DFT results

compound  space group  theory  volume of the unit cell [Å³]  number of atoms in the cell
TiPbSe  P4/nmm  PET-OMAD-S (machine-learned potential)  127.8  6